Calculated properties

## Ba6Sb2AsTe [P21/c]
r2SCAN+rVV10 results
net moment: 0.10 μB per atom

## Bi2MgHfO6 [R3], holes
r2SCAN+SOC results
highest power factor over relaxation time (300 K): 34 ×10¹⁰ W/(m K² s)
highest power factor over relaxation time (600 K): 39 ×10¹⁰ W/(m K² s)
highest power factor over relaxation time (900 K): 37 ×10¹⁰ W/(m K² s)

## rhombohedral Ce3 Pa1 Rb4 S8 [R-3m]
r2SCAN+rVV10 results
mean Bader basin volume (Rb): 28.0 Å³
mean Bader basin volume (Ce): 21.1 Å³
mean Bader basin volume (Pa): 21.5 Å³
mean Bader basin volume (S): 33.8 Å³

## cubic Au1 Ca3 N1 [Pm-3m], +2.4% axial strain along [001] at fixed cross-section
optB88-vdW results
density of states within about 0.2 eV of the Fermi level: 0.523 states/eV per atom
energy relative to the unstrained cell: 4.381 meV/atom
uniaxial stress, positive in tension: 2.587 GPa